First-principles data

r2SCAN+rVV10 with HSE06 band edges gives the Br(S) defect in CsDyS₄ in P4/nbm, No. 125 a no-phonon line energy for electron trapping by the defect in charge state 0 of 1.25 eV, a relaxation energy E_rel (electron capture, initial charge 0) of 0.40 eV, an average phonon energy for electron capture in charge state 0 of 29 meV, a Huang–Rhys factor S (lower bound, electron capture, q = 0) of 13.7, a classical barrier for nonradiative electron capture in the 0 charge state of 0.45 eV and a vertical emission energy for radiative electron capture by the 0 state of 0.85 eV.

HSE06 gives the Niᵢ defect in 2H-aluminium nitride a ZPL for capture of a valence-band hole (initial charge state 0) of 3.00 eV, a lattice reorganization energy λ (h⁺ capture, initial q = 0) of 0.95 eV, a mean phonon energy ħω for hole capture at q = 0 of 78 meV, a Huang–Rhys factor (lower bound) for hole capture in the 0 charge state of 12.2, a crossing-point barrier for nonradiative multiphonon hole capture by the center in charge state 0 of 1.10 eV and an emission peak energy for radiative hole capture in charge state 0 of 2.05 eV.

r2SCAN with HSE06 band edges predicts that the As(Zn) defect in alpha-BaZn₂As₂ (Wyckoff 4c, x = 0.05, y = 0.25, z = 0.62) has a no-phonon line energy for electron trapping by the defect in charge state 0 of 0.40 eV, a relaxation energy E_rel (electron capture, initial charge 0) of 0.38 eV, an average phonon energy for electron capture in charge state 0 of 15 meV, a Huang–Rhys factor S (lower bound, electron capture, q = 0) of 25.2 and a classical barrier for nonradiative electron capture in the 0 charge state of 0.00 eV.

r2SCAN with HSE06 band edges predicts that the Ta(Lu) defect in M'-lutetium orthotantalate has a ZPL for capture of a valence-band hole (initial charge state +1) of 4.08 eV, a lattice reorganization energy λ (h⁺ capture, initial q = +1) of 0.83 eV, a mean phonon energy ħω for hole capture at q = +1 of 76 meV, a Huang–Rhys factor (lower bound) for hole capture in the +1 charge state of 10.9, a crossing-point barrier for nonradiative multiphonon hole capture by the center in charge state +1 of 3.21 eV and an emission peak energy for radiative hole capture in charge state +1 of 3.25 eV.

r2SCAN with HSE06 band edges gives the Cr(Sn) defect in wurtz-kesterite Li₂ZnSnSe₄ a ZPL for capture of a valence-band hole (initial charge state -1) of 1.69 eV, a lattice reorganization energy λ (h⁺ capture, initial q = -1) of 0.45 eV, a mean phonon energy ħω for hole capture at q = -1 of 25 meV, a Huang–Rhys factor (lower bound) for hole capture in the -1 charge state of 18.1, a crossing-point barrier for nonradiative multiphonon hole capture by the center in charge state -1 of 0.85 eV and an emission peak energy for radiative hole capture in charge state -1 of 1.24 eV.

r2SCAN with HSE06 band edges predicts that the Brᵢ defect in RbSbBrF₃ in P1̄, No. 2 has a no-phonon line energy for electron trapping by the defect in charge state 0 of 3.14 eV, a relaxation energy E_rel (electron capture, initial charge 0) of 1.23 eV, an average phonon energy for electron capture in charge state 0 of 19 meV, a Huang–Rhys factor S (lower bound, electron capture, q = 0) of 63.3, a classical barrier for nonradiative electron capture in the 0 charge state of 0.74 eV and a vertical emission energy for radiative electron capture by the 0 state of 1.91 eV.

r2SCAN with HSE06 band edges gives Si vacancy in BaSi6ON8 in Imm2 (site 4d at 0 0.34 0.46) a no-phonon line energy for electron trapping by the defect in charge state -3 of 2.71 eV, a relaxation energy E_rel (electron capture, initial charge -3) of 0.88 eV, an average phonon energy for electron capture in charge state -3 of 89 meV, a classical barrier for nonradiative electron capture in the -3 charge state of 0.96 eV, a vertical emission energy for radiative electron capture by the -3 state of 1.83 eV and a FWHM at room temperature of the luminescence from electron capture by a centre of charge -3 of 0.68 eV.

r2SCAN with HSE06 band edges gives the Ce(Zn) defect in Zn₂SeS in P4̄m2, No. 115 a ZPL for capture of a valence-band hole (initial charge state 0) of 2.58 eV, a lattice reorganization energy λ (h⁺ capture, initial q = 0) of 0.25 eV, a mean phonon energy ħω for hole capture at q = 0 of 23 meV, a Huang–Rhys factor (lower bound) for hole capture in the 0 charge state of 11.1, a crossing-point barrier for nonradiative multiphonon hole capture by the center in charge state 0 of 5.34 eV and an emission peak energy for radiative hole capture in charge state 0 of 2.32 eV.

r2SCAN with HSE06 band edges gives the In(Nb) defect in indium orthoniobate in C2/m, No. 12 (remark: further charges may be stable) a no-phonon line energy for electron trapping by the defect in charge state -1 of 2.99 eV, a relaxation energy E_rel (electron capture, initial charge -1) of 1.20 eV, an average phonon energy for electron capture in charge state -1 of 48 meV, a Huang–Rhys factor S (lower bound, electron capture, q = -1) of 24.8, a classical barrier for nonradiative electron capture in the -1 charge state of 0.67 eV and a vertical emission energy for radiative electron capture by the -1 state of 1.79 eV.

r2SCAN+rVV10 with HSE06 band edges gives the Hᵢ defect in Rb₃Tl₂I₅ in C2/m, No. 12 a no-phonon line energy for electron trapping by the defect in charge state 0 of 2.01 eV, a relaxation energy E_rel (electron capture, initial charge 0) of 0.99 eV, an average phonon energy for electron capture in charge state 0 of 39 meV, a classical barrier for nonradiative electron capture in the 0 charge state of 0.26 eV, a vertical emission energy for radiative electron capture by the 0 state of 1.02 eV and a FWHM at room temperature of the luminescence from electron capture by a centre of charge 0 of 0.58 eV.

r2SCAN+rVV10 with HSE06 band edges predicts that the V(Cl) defect in C₇H₆Cl₂N₄ in P2₁/c, No. 14 (reduced coordinates (0.21, 0.54, 0.84), position 4e) has a no-phonon line energy for electron trapping by the defect in charge state +1 of 2.79 eV, a relaxation energy E_rel (electron capture, initial charge +1) of 0.37 eV, an average phonon energy for electron capture in charge state +1 of 122 meV, a classical barrier for nonradiative electron capture in the +1 charge state of 3.95 eV, a vertical emission energy for radiative electron capture by the +1 state of 2.42 eV and a FWHM at room temperature of the luminescence from electron capture by a centre of charge +1 of 0.51 eV.

r2SCAN with HSE06 band edges predicts that S on Cl's site in Tm4O4(BO3)Cl in P21/c has a no-phonon line energy for electron trapping by the defect in charge state 0 of 4.44 eV, a relaxation energy E_rel (electron capture, initial charge 0) of 1.15 eV, an average phonon energy for electron capture in charge state 0 of 49 meV, a Huang–Rhys factor S (lower bound, electron capture, q = 0) of 23.6, a classical barrier for nonradiative electron capture in the 0 charge state of 2.35 eV and a vertical emission energy for radiative electron capture by the 0 state of 3.29 eV.

r2SCAN with HSE06 band edges gives O vacancy in In3GaO6 in R-3 (site 18f at 0.02 0.2 0.4) (remark: further charges may be stable) a ZPL for capture of a valence-band hole (initial charge state +1) of 2.70 eV, a lattice reorganization energy λ (h⁺ capture, initial q = +1) of 0.76 eV, a mean phonon energy ħω for hole capture at q = +1 of 42 meV, a Huang–Rhys factor (lower bound) for hole capture in the +1 charge state of 18.2, a crossing-point barrier for nonradiative multiphonon hole capture by the center in charge state +1 of 1.23 eV and an emission peak energy for radiative hole capture in charge state +1 of 1.94 eV.

r2SCAN with HSE06 band edges gives the V(Te) defect in praseodymium oxytelluride in I4/mmm, No. 139 (remark: further charges may be stable) a ZPL for capture of a valence-band hole (initial charge state +1) of 1.65 eV, a lattice reorganization energy λ (h⁺ capture, initial q = +1) of 0.46 eV, a mean phonon energy ħω for hole capture at q = +1 of 29 meV, a Huang–Rhys factor (lower bound) for hole capture in the +1 charge state of 16.1, a crossing-point barrier for nonradiative multiphonon hole capture by the center in charge state +1 of 0.77 eV and an emission peak energy for radiative hole capture in charge state +1 of 1.19 eV.

r2SCAN with HSE06 band edges predicts that Ga vacancy in Mg2GaPN4 in Pmn21 has a no-phonon line energy for electron trapping by the defect in charge state -2 of 1.58 eV, a relaxation energy E_rel (electron capture, initial charge -2) of 0.81 eV, an average phonon energy for electron capture in charge state -2 of 84 meV, a Huang–Rhys factor S (lower bound, electron capture, q = -2) of 9.6, a classical barrier for nonradiative electron capture in the -2 charge state of 0.19 eV and a vertical emission energy for radiative electron capture by the -2 state of 0.78 eV.

r2SCAN with HSE06 band edges predicts that the V(O) defect in BIT in Aea2, No. 41 (8b site (0.06, 0.18, 0.44)) (remark: further charges may be stable; By its imaginary polar vibration the perfect crystal would distort at 0 K, and these numbers are for the undistorted form) has a ZPL for capture of a valence-band hole (initial charge state 0) of 2.82 eV, a lattice reorganization energy λ (h⁺ capture, initial q = 0) of 0.95 eV, a mean phonon energy ħω for hole capture at q = 0 of 42 meV, a crossing-point barrier for nonradiative multiphonon hole capture by the center in charge state 0 of 0.93 eV, an emission peak energy for radiative hole capture in charge state 0 of 1.87 eV and an emission linewidth at room temperature for hole capture by the 0 charge state of 0.57 eV.